DFT results

We ran DFT-HSE06 on NbPt3 (space group Pm-3m) and found that its unit cell volume is 62.05 Å³ and its number of atoms in the cell is 4.
When SnMg2F6 (space group P-62m) is calculated with PET-OMat-S (machine-learned potential), the conventional cell volume (9 atoms) is 127.7 Å³ and the volume per atom is 14.19 Å³.
When ZnNa$_2$Ge$_2$S$_6$ (space group Cc) is calculated with SCAN, the conventional cell volume (Z = 4) is 1013 Å³.
We ran r²SCAN+rVV10 on tungsten dioxydibromide (space group Fmm2) and found that its volume of the conventional unit cell (Z = 4) is 443.8 Å³.
We ran DFT-r2SCAN on Ba$_2$CaB$_2$O$_6$ (space group C2/m) and found that its conventional cell volume is 304.5 Å³, its number of atoms in the cell is 22 and its volume per atom is 13.84 Å³.
When RhNbSb (space group F$\bar{4}$3m) is calculated with PET-OMat-S (machine-learned potential), the unit-cell volume is 241.3 Å³ and the number of atoms in the cell is 12.
We ran PBE+D3(BJ) on ordered WS$_{1.5}$Se$_{0.5}$ (space group P3m1) and found that its unit cell volume (6 atoms) is 107.8 Å³.
We ran DFT-PBEsol on FeCoNi (space group P3m1) and found that its unit-cell volume (Z = 1) is 31.88 Å³ and its volume per atom is 10.63 Å³.
We ran DFT-r2SCAN on AlNaSi$_3$O$_8$ (space group P1) and found that its unit cell volume is 183.7 Å³ and its number of formula units Z is 1.
When Y$_3$ZnN (space group Pm$\bar{3}$m) is calculated with DFT-PBEsol, the cell volume V (5 atoms) is 104.8 Å³.
We ran DFT-r2SCAN on delafossite copper indium oxide (space group R$\bar{3}$m) and found that its unit cell volume (hexagonal axes, Z = 3) is 164.3 Å³ and its volume per atom is 13.69 Å³.
We ran PET-OMAD-S (machine-learned potential) on Hg$_2$Ir (space group P4/mmm) and found that its cell volume (3 atoms) is 62.60 Å³.
When cesium tantalate (space group C2/m) is calculated with DFT-HSE06, the volume of the conventional unit cell (Z = 8) is 714.4 Å³.
We ran DFT (LDA) on AlGa$_2$N$_3$ (space group I$\bar{4}$m2) and found that its unit-cell volume (Z = 2) is 133.2 Å³ and its volume per atom is 11.10 Å³.
We ran DFT-r2SCAN on AlTiSi$_2$C$_3$N (space group P3m1) and found that its cell volume V (8 atoms) is 83.68 Å³.
We ran PET-OMAD-S (machine-learned potential) on HfGeSiN$_4$ (space group I2$_1$2$_1$2$_1$) and found that its volume of the unit cell is 309.0 Å³ and its number of atoms in the cell is 28.
We ran DFT-HSE06 on Al$_2$AsSb (space group Fdd2) and found that its cell volume is 829.0 Å³, its number of formula units Z is 8 and its volume per atom is 25.91 Å³.
We ran DFT-PBE on MoFeP2 (space group P-3m1) and found that its cell volume V is 52.87 Å³ and its number of formula units Z is 1.
When Sr$_2$Ba$_3$Cl$_{10}$ (space group R$\bar{3}$m) is calculated with DFT-HSE06, the volume of the unit cell (hexagonal axes) is 1406 Å³, the number of formula units Z is 3 and the volume per atom is 31.25 Å³.
We ran DFT-PBEsol on Cu$_6$SiGe (space group Pmm2) and found that its volume of the unit cell is 96.04 Å³ and its number of formula units Z is 1.
We ran revPBE on cobalt diphosphide (space group P2$_1$/c) and found that its volume of the unit cell (12 atoms) is 159.1 Å³ and its volume per atom is 13.26 Å³.
We ran PET-OMat-S (machine-learned potential) on LiCo$_2$Zr$_2$ (space group Immm) and found that its volume of the conventional unit cell is 157.1 Å³ and its number of atoms in the cell is 10.
We ran MACE-MPA-0+D3(BJ) (machine-learned potential) on antimony selenobromide (space group P6$_3$mc) and found that its unit cell volume is 183.4 Å³, its number of atoms in the cell is 6 and its volume per atom is 30.57 Å³.
We ran DFT-HSE06 on Ba2ThHfO6 (space group C2/m) and found that its unit cell volume (20 atoms) is 326.6 Å³.
We ran DFT-r2SCAN on SnAu$_4$Sr (space group F$\bar{4}$3m) and found that its unit-cell volume is 515.3 Å³ and its number of formula units Z is 4.
We ran DFT-PBEsol on In$_2$Ga$_3$As$_4$Sb (space group Imm2) and found that its cell volume V is 519.3 Å³ and its number of formula units Z is 2.
When VMnLiO$_4$ (space group Cmcm) is calculated with DFT-HSE06, the volume of the conventional unit cell (28 atoms) is 317.0 Å³.
We ran PET-OMAD-S (machine-learned potential) on Zr$_2$HfN$_3$ (space group I4/mmm) and found that its cell volume is 139.7 Å³ and its number of formula units Z is 2.
We ran r²SCAN+rVV10 on KLi$_{11}$B$_2$P$_6$O$_{16}$ (space group Imm2) and found that its cell volume is 1701 Å³, its number of formula units Z is 4 and its volume per atom is 11.81 Å³.
We ran DFT-r2SCAN on Th3P4-type La$_3$Se$_4$ and found that its cell volume (28 atoms) is 754.3 Å³ and its volume per atom is 26.94 Å³.
When strontium pyrovanadate (space group C2/m) is calculated with DFT-r2SCAN, the conventional cell volume is 361.7 Å³ and the number of formula units Z is 2.
When hexagonal close-packed lutetium is calculated with RPBE+D3, the cell volume V (2 atoms) is 58.29 Å³.